Computed values

According to HSE06, CsAgCu₂S₂ (space group C2/m) has a calculated least direct gap of 3.01 eV and a calculated band gap with spin-orbit coupling of 2.64 eV.
According to PBEsol, hexagonal BaBr2 (space group P-62m) (+3% uniaxial strain along [1-100]) has a static dielectric constant of 12.4.
At the r2SCAN level, kappa-AlF₃ shows a strongest infrared line of 653 cm-1, a strongest infrared line's intensity of 278 km/mol, a total infrared intensity of 1471 km/mol and a highest polar longitudinal frequency of 811 cm-1.
At the HSE06 level, FeGeOSe (space group Pca21) shows a calculated band gap of 1.73 eV.
At the r2SCAN level, Mg6IrIn2 (space group Immm) shows an interband ε2 (3 eV) of 13 and an interband ε2 (5 eV) of 3.5.
At the r2SCAN level, Ba₄Bi₃O₁₁ (space group Amm2) shows a colour CIELAB (L*) of 46, a colour CIELAB (a*) of -1, a colour CIELAB (b*) of 7 and a colour CIELAB (C*) of 7.
According to r²SCAN shifted to the HSE06 gap, Na₂Er₂B₂TeO₁₀ (space group P2₁/c) (remark: 4f levels left out) has an onset of direct absorption at 1 per μm of 5.53 eV, a calculated onset above band gap of 0.48 eV, an onset of direct absorption at 10 per μm of 5.94 eV, a direct absorption at 589 nm of 0.00 per μm and an efficiency of an ideal solar cell 0.5 μm thick by direct absorption of 0.0 %.
According to r²SCAN+rVV10, C₁₄H₂₄Cl₂N₄O₁₀ (space group P1̄) has a hole mass (at 18° from [101]) of 34 m_e and a hole mass (at 13° from b) of 38 m_e.
According to r2SCAN, CaZr₄Ru₅ (space group P4/mmm) has a colour CIELAB (L*) of 73, a colour CIELAB (a*) of 5, a colour CIELAB (b*) of -3 and a colour CIELAB (C*) of 5.
At the vdW-DF3-opt1 level, Zr₂MoGe₂ (space group P4/mbm) ((100) biaxial strain, ε = +3%) (remark: doubtful: the k-mesh, or the interpolation on it, may be too coarse) shows a density of states within about 0.2 eV of the Fermi level of 0.350 states/eV per atom.
At the r²SCAN+rVV10 level, Y4GaTe3 (space group Cmmm) shows a calculated band gap with spin-orbit coupling of 0.00 eV.
According to LDA, CsCdP (space group P6̄m2) has a volume of 29.7 Å³ per atom.
At the r²SCAN with HSE06 band edges level, a native F interstitial in Li₂HfF₆ (space group P3̄1m) (defect formation energy minimized over growth conditions) shows a formation energy with Fermi level at valence band top (charge 0) of 2.40 eV and a formation energy with Fermi level at valence band top (charge -1) of 5.21 eV.
At the r2SCAN level, ScPd₂In₇ (space group I4/mmm) shows an interband ε2 (3 eV) of 14 and an interband ε2 (5 eV) of 5.3.
According to GFN1-xTB (tight binding), Ti₂Se₃ (space group R3̄m) has a volume of 20.0 Å³ per atom.
At the r²SCAN+rVV10 with HSE06 band edges level, a N substitutional on Se in In₂TeSe₄ (space group I4/m) (defect formation energy minimized over growth conditions) shows a formation energy with Fermi level in mid gap of 3.34 eV.